DFT results

Q: What does r2SCAN meta-GGA give for orthorhombic RbBeMnS3 (Cmcm, #63)?
A: The E(VB) − E(VB−1) in the spin channel of the valence-band maximum is 0.00 eV.

Task: estimate the r2SCAN+U result for orthorhombic V5O6(BO3) (Cmc21, #36).
Answer: E(VB) − E(VB−1) in the spin channel of the valence-band maximum 0.00 eV

Q: What does r2SCAN+rVV10 give for triclinic BaNiScSe3 (P-1, #2)?
A: The E(VB) − E(VB−1) in the spin channel of the valence-band maximum is 0.19 eV.

Task: estimate the r2SCAN meta-GGA result for tetragonal Cu2Te2O5Br2 (P-4, #81).
Answer: E(VB) − E(VB−1) in the spin channel of the valence-band maximum 0.02 eV